[r²SCAN] rhombohedral B₂MgO₆Zr (space group R3̄): bulk modulus B = 149 GPa